At the CHGNet 0.3.0 (machine-learned potential) level, the (110) surface of ScGaAlN3 (space group I4mm) (4.3 Å thick film) shows a surface energy σ of 0.41 J/m^2.

According to r²SCAN, ScTiFe3Si (space group P6_3mc) has a ΔEf of -0.44 eV per atom.

According to PBE, the (10-10) surface of Fe2P-type Pt2Ge (5.9 Å thick film) has a DOS within ~0.2 eV of EF of 0.421 states/eV per atom.

According to r²SCAN, Cu3S8 (space group R-3) has an optical transmission window width above the lowest-energy plasmon of 0.00 eV, a width of the spectral range with hyperbolic behavior of 0.00 eV, a C* of 35, a L* of 44, a CIELAB a* of 34 and a b* color value (+ yellow, − blue) of -8.

At the r²SCAN+U level, Al2VO4(AsO4) (space group C2) shows a compression modulus of 8 GPa.

According to HSE06, rubidium germanium bromide (RbGeBr3) (space group Cc) has a calculated minimum direct band gap of 2.02 eV.

At the r²SCAN level, La4Th (space group I4/m) shows a theoretical density of 7.36 g/cm3, an atomisation energy per atom of 4.30 eV per atom and a Fermi-level density of states of 1.629 per eV per atom.

According to a calculation of effective masses (r²SCAN on HSE06's structure, without spin-orbit coupling), BaCuSbSe3 (space group Cmcm) has a lowest hole effective mass in any crystal direction of 0.19 m_0, a hole effective mass in the heaviest direction of 0.48 m_0, an energy separation to the next band at the valence band maximum of 0.62 eV, a minimum energy separation to the next conduction band for states near the CBM of 0.01 eV, a minimum energy spacing between the highest and second-highest valence bands near the band edge of 0.48 eV and a larger of the average electron and hole effective masses in r2SCAN of 0.30 m_0.